Simulation summary

## BiP2O6F (space group C2221)
r2SCAN+rVV10 results
volume of the unit cell (40 atoms): 544.8 Å³
volume per atom: 13.62 Å³

## PtPdSi4 (space group P4/mmm, #123)
DFT (r2SCAN) results
unit cell volume (Z = 1): 95.79 Å³
volume per atom: 15.97 Å³